Simulation summary

Bi15YO24 [Pm, monoclinic]
functional: r2SCAN
energy above hull: 34 meV/atom
cohesive energy: 4.08 eV/atom
density: 8.78 g/cm³
formation energy with spin-orbit coupling: -1.256 eV/atom

RhCuTlBr6 [C2, monoclinic]
functional: r2SCAN+rVV10
energy above hull: 66 meV/atom
cohesive energy: 2.90 eV/atom
density: 5.38 g/cm³
formation energy with spin-orbit coupling: -0.520 eV/atom

NaRb2Cs3Br6 [C2/m, monoclinic]
functional: r2SCAN+rVV10
energy above hull: 49 meV/atom
cohesive energy: 3.11 eV/atom
density: 3.65 g/cm³

RhIn2Na3O6 [C2/m, monoclinic]
functional: r2SCAN
energy above hull: 9 meV/atom
cohesive energy: 4.24 eV/atom
density: 5.82 g/cm³

Y3DyN4 [Pm-3m, cubic]
functional: r2SCAN
remark: 4f levels left out
energy above hull: 0.0 meV/atom
density: 6.88 g/cm³

Mn3OF5 [P1, triclinic]
functional: r2SCAN+U
energy above hull: 36 meV/atom
density: 4.14 g/cm³

MoMg3N4 [Pmn2_1, orthorhombic]
functional: r2SCAN
energy above hull: 0.0 meV/atom
cohesive energy: 4.74 eV/atom
density: 3.65 g/cm³

Mn2Fr3Br7 [I4/mmm, tetragonal]
functional: r2SCAN+U+rVV10
energy above hull: 20 meV/atom
density: 5.30 g/cm³
formation energy with spin-orbit coupling: -1.661 eV/atom

AgCs2ICl4 [Imma, orthorhombic]
functional: r2SCAN+rVV10
energy above hull: 155 meV/atom
cohesive energy: 2.74 eV/atom
density: 3.62 g/cm³
formation energy with spin-orbit coupling: -1.318 eV/atom

KRb2As2Cl9 [P321, trigonal]
functional: r2SCAN+rVV10
energy above hull: 1 meV/atom
cohesive energy: 3.00 eV/atom
density: 2.94 g/cm³

CsGa(SeO3)2 [C2/m]
functional: r2SCAN
energy above hull: 0.0 meV/atom
cohesive energy: 3.97 eV/atom
density: 4.53 g/cm³

monoclinic lanthanum scandium borate [C2/c, monoclinic]
functional: r2SCAN
energy above hull: 0.0 meV/atom
cohesive energy: 7.04 eV/atom
density: 3.80 g/cm³
expt.: density 3.8 g/cm³ (monoclinic, single crystal, undoped)

PaAu2Cs2Te4 [C2/m, monoclinic]
functional: r2SCAN+rVV10
energy above hull: 18 meV/atom
cohesive energy: 3.81 eV/atom
density: 7.00 g/cm³
formation energy with spin-orbit coupling: -0.903 eV/atom

C10H6AgNO2 [P-1, triclinic]
functional: r2SCAN+rVV10
energy above hull: 229 meV/atom
cohesive energy: 5.39 eV/atom
density: 2.32 g/cm³

W2CuTmO8 [P2/c, monoclinic]
functional: r2SCAN
remark: 4f levels left out
energy above hull: 9 meV/atom
density: 8.45 g/cm³
formation energy with spin-orbit coupling: -2.464 eV/atom

KBeH3 [P21/c]
functional: r2SCAN
energy above hull: 0.0 meV/atom
cohesive energy: 2.65 eV/atom
density: 1.26 g/cm³